Computed values

Crystal & Symmetry & Theory & Remark & BTE-calculated LTC along the a axis at 300 K using r2SCAN+U [W/(m K)] & Lattice contribution to the thermal conductivity along b at 300 K (Peierls–Boltzmann equation, r2SCAN with a Hubbard U correction) [W/(m K)] & r²SCAN+U Boltzmann transport lattice thermal conductivity κ$_{lat}$ along [001] at 300 K [W/(m K)] & Phonon thermal conductivity κ$_{ph}$ in the direction where it is highest, from the Boltzmann equation with r2SCAN+U at 300 K [W/(m K)] & r2SCAN+U BTE mean phonon thermal conductivity at 300 K neglecting phonon-isotope scattering [W/(m K)] \\
\hline
SnVO(PO4) & P-1 & r²SCAN+U & without scattering by spins & 2.57 & 2.73 & 2.35 & 2.77 & 2.52 \\
T′-Pr$_{2}$CuO$_{4}$ & I4/mmm & r²SCAN+U & without scattering by spins & 8.91 & 8.91 & 4.37 & 8.91 & 7.43 \\